When the (110) surface of YCrO4F (space group C2/m) (ending in F over O, from the bulk band edges) is calculated with DFT-HSE06, the surface ionization energy is 9.96 eV.